{"formula": "Ni14PtSn", "sg": "Amm2", "xc": "DFT-r2SCAN", "resistivity times mean free path along worst axis [×10⁻¹⁶ Ω m²]": 12.1, "spin polarisation of current [%]": 61}
{"formula": "BaRh6SiSb3", "sg": "P-6m2", "xc": "DFT-r2SCAN", "resistivity times mean free path along worst axis [×10⁻¹⁶ Ω m²]": 23.0}
{"formula": "MoPd6Ag", "sg": "P4/mmm", "xc": "DFT-r2SCAN", "resistivity times mean free path along worst axis [×10⁻¹⁶ Ω m²]": 44.4}
{"formula": "Sr2Au3Sn", "sg": "Imm2", "xc": "DFT-r2SCAN", "resistivity times mean free path along worst axis [×10⁻¹⁶ Ω m²]": 23.4}
{"formula": "Mn5Si3", "sg": "Cmmm", "xc": "DFT-r2SCAN", "resistivity times mean free path along worst axis [×10⁻¹⁶ Ω m²]": 31.1}
{"formula": "Fe2Pt8Cu", "sg": "C2/m", "xc": "DFT-r2SCAN", "resistivity times mean free path along worst axis [×10⁻¹⁶ Ω m²]": 18.2, "spin polarisation of current [%]": 33}
{"formula": "Sr2NiPd4Sn3", "sg": "P-4m2", "xc": "DFT-r2SCAN", "resistivity times mean free path along worst axis [×10⁻¹⁶ Ω m²]": 50.4}
{"formula": "Y5Sn13", "sg": "Immm", "xc": "DFT-r2SCAN", "resistivity times mean free path along worst axis [×10⁻¹⁶ Ω m²]": 70.5}
{"formula": "YAuAl4Ge2", "sg": "R-3m", "xc": "DFT-r2SCAN", "resistivity times mean free path along worst axis [×10⁻¹⁶ Ω m²]": 102}
{"formula": "Ti2PdCu", "sg": "P4/mmm", "xc": "DFT-r2SCAN", "resistivity times mean free path along worst axis [×10⁻¹⁶ Ω m²]": 8.88}
{"formula": "Ni7Pt5", "sg": "P2", "xc": "DFT-r2SCAN", "resistivity times mean free path along worst axis [×10⁻¹⁶ Ω m²]": 12.3, "spin polarisation of current [%]": 22}
{"formula": "ScCu2Si", "sg": "Cmcm", "xc": "DFT-r2SCAN", "resistivity times mean free path along worst axis [×10⁻¹⁶ Ω m²]": 17.8}
{"formula": "LaY2Ni4Ga2", "sg": "C2/m", "xc": "DFT-r2SCAN", "resistivity times mean free path along worst axis [×10⁻¹⁶ Ω m²]": 28.8}
{"formula": "CaAg8Bi3", "sg": "P3m1", "xc": "DFT-r2SCAN", "resistivity times mean free path along worst axis [×10⁻¹⁶ Ω m²]": 40.4}
{"formula": "LaYGa", "sg": "Pnma", "xc": "DFT-r2SCAN", "resistivity times mean free path along worst axis [×10⁻¹⁶ Ω m²]": 73.6, "spin polarisation of current [%]": 70}
{"formula": "Ru2AuGa3", "sg": "P4/mmm", "xc": "DFT-r2SCAN", "resistivity times mean free path along worst axis [×10⁻¹⁶ Ω m²]": 24.4}